Formula	Symmetry	Method	Unit cell volume (16 atoms) [Å³]
Ga2SiTe	I-42d	HSEsol	404.2